Calculated properties

crystal & space group & system & functional & calculated band gap [eV] & measured \\
\hline
BeSe$_4$Zn$_3$ & P$\bar{4}$3m & - & HSE06 hybrid DFT & 3.0 & - \\
antiperovskite OSnSr$_3$ & Pm$\bar{3}$m & - & r2SCAN+rVV10 & 0.0 & - \\
C$_{14}$H$_{10}$Cl$_3$NO$_4$ & C2 & - & HSE06 hybrid DFT & 4.2 & - \\
cubic double perovskite strontium aluminum tantalate & - & - & HSE06 hybrid DFT & 5.3 & - \\
CsH$_2$I$_4$K & I422 & - & HSE06 hybrid DFT & 4.7 & - \\
Ba$_2$GePd & R3m & - & HSE06 hybrid DFT & 0.0 & - \\
CuFeSe4 & P21/c & - & HSE06 hybrid DFT & 0.0 & - \\
Cr$_2$EuO$_8$Rb & C2/m & - & HSE06 hybrid DFT & 3.4 & - \\
Ge$_2$O$_8$ThZr & I$\bar{4}$m2 & - & HSE06 hybrid DFT & 5.6 & - \\
magnesium tetraborate & Cmcm & - & HSE06 hybrid DFT & 8.9 & - \\
AlCoFeO$_4$ & P4$_1$22 & - & HSE06 hybrid DFT & 2.6 & - \\
LHO & C2/m & - & HSE06 hybrid DFT & 5.7 & La2Hf2O7 (pyrochlore, Fd-3m): optical gap = 5.55 eV (film, indirect, annealed at 950 C, transmittance Tauc plot) \\
CdHg$_3$Se$_8$Zn$_4$ & P3m1 & ε$_{biax}$ = -1.6% in the (10$\bar{1}$0) plane & GW (G₀W₀@r2SCAN) & 0.5 & - \\
CdPb$_3$SSe$_3$ & Imm2 & +1% [100] uniaxial strain & mTASK & 1.7 & - \\
AuPd$_8$Zn$_2$ & C2/m & (001) face, 17.8 Å thin film & HSE12 & 0.0 & - \\
Ga3Se2S & C2/m & - & HSE06+D3 & 2.5 & - \\
Cd3Hg2S4Te & Imm2 & at 1 GPa & HSE06 hybrid DFT & 0.7 & - \\
Li2WO4-IV & C2/c & - & HSE06 hybrid DFT & 5.3 & Li2WO4 (R-3): optical gap = 4.1 eV (direct-transition Tauc fit, Kubelka-Munk Tauc plot) \\
C$_2$H$_8$N$_2$ & P2$_1$/c & - & HSE06 hybrid DFT & 6.0 & - \\
C$_{26}$H$_{10}$F$_2$N$_4$S$_2$ & P$\bar{1}$ & under 3 GPa & HSE06+D3 & 0.9 & - \\
Ga$_3$Na$_3$O$_{12}$Te$_2$ garnet & - & - & r2SCAN meta-GGA & 2.9 & - \\
As$_5$HfY$_4$ & I4/m & - & r2SCAN meta-GGA & 0.0 & - \\
Au$_5$Ga$_2$Zn$_2$ & C2/m & - & HSE06 hybrid DFT & 0.0 & - \\
B$_4$P$_3$Sb & P3m1 & - & HSE12s & 0.5 & - \\
Cl$_2$FPu & R3m & - & HSE06 hybrid DFT & 3.4 & - \\
stannic sulfide & Fd$\bar{3}$m & - & mBJ & 2.1 & SnS2 (P-3m1): band gap = 2.21 eV (single crystal, grown by chemical vapor transport) \\
Be$_4$GeOs & F$\bar{4}$3m & in the Be$_4$FeGe lattice & HSE06 hybrid DFT & 0.0 & - \\
Al$_3$Ni$_2$ & I4/mmm & - & HSE06 hybrid DFT & 0.0 & - \\
Co$_4$IrS$_8$ & C2/m & - & HSE06 hybrid DFT & 0.1 & - \\
Ni$_2$Y$_3$ & R$\bar{3}$ & - & r2SCAN meta-GGA & 0.0 & - \\
CdHgSSe & Cm & - & B3LYP & 1.1 & - \\
GeInTe$_3$ & R$\bar{3}$ & - & r2SCAN+rVV10 & 0.9 & - \\